Calculated properties

| Crystal | Symmetry | Method | Result |
|---|---|---|---|
| tetragonal Al8 Cu4 La1 | I4/mmm | rev-vdW-DF2 | unit cell volume (26 atoms) 414.8 Å³ |
| TiZr5N6 | P-6m2 | DFT-r2SCAN | unit cell volume 140.0 Å³; number of formula units Z 1 |
| Mg3Ag2Sn | P4/mmm | DFT-r2SCAN | volume of the unit cell 119.4 Å³; number of atoms in the cell 6; volume per atom 19.90 Å³ |
| monoclinic Ag1 F5 Li4 | C2/m | DFT-PBE | unit cell volume 210.5 Å³; number of formula units Z 2 |
| rhombohedral As3 Sn4 | R-3m | MS2 | unit cell volume (hexagonal axes) 528.6 Å³; number of formula units Z 3; volume per atom 25.17 Å³ |
| LiTeF6 | Fm-3m | SevenNet-0 (machine-learned potential) | cell volume V 532.6 Å³; number of formula units Z 4 |
| monoclinic Hg3 S2 Se1 | C2 | PBE+D3(BJ) | cell volume (Z = 2) 294.3 Å³ |
| trigonal Al2 As1 In1 P4 | P3m1 | PBE+D3(BJ) | unit-cell volume (Z = 1) 175.4 Å³ |
| SrB4O7 | Pmn21 | DFT-r2SCAN | conventional cell volume 201.1 Å³; number of atoms in the cell 24 |
| BaPdO3 | C2/m | MACE-MPA-0+D3(BJ) (machine-learned potential) | unit-cell volume (20 atoms) 301.7 Å³ |
| beta-GaS | P63/mmc | PET-OMat-S+D3(BJ) (machine-learned potential) | volume of the conventional unit cell (8 atoms) 170.6 Å³ |
| monoclinic Ag3 Hf1 In1 O5 | C2/m | DFT-r2SCAN | volume of the conventional unit cell (Z = 4) 597.6 Å³ |